Y2Tc3Os in P63/mmc, temperature: 300 by self-consistent phonons (a learned potential corrected by r2SCAN, on DFT's structure as the potential relaxed it when warm) → lowest static frequency in the superlattice at 300 K by SCPH in a potential corrected to r2SCAN -1 cm⁻¹, static frequency of the softest mode that doubles the cell at 300 K by SCPH in a potential corrected to r2SCAN 38 cm⁻¹, static frequency of the lowest optical mode at Γ at 300 K by SCPH in a potential corrected to r2SCAN 63 cm⁻¹, anharmonicity σ, with zero-point motion, at 300 K by SCPH in a potential corrected to r2SCAN 0.27, volume at 300 K by SCPH in a potential corrected to r2SCAN 18.32 Å³ per atom, vibrational free energy at 300 K by SCPH in a potential corrected to r2SCAN -33.5 meV per atom
Na2S2O3 in P21/c by HSE06 hybrid DFT → electronic permittivity 2.54, refractive index 1.59, birefringence 0.069, reflectance below the gap 0.053, electronic polarisability 8.83 Å³ per formula unit
I-42d MgGeAs2(001) on Pnma ThS2(100) by r2SCAN+rVV10 → shortest distance across 2.35 Å
MgMnRhCu in I-4m2 by r2SCAN meta-GGA → calculated band gap 0.00 eV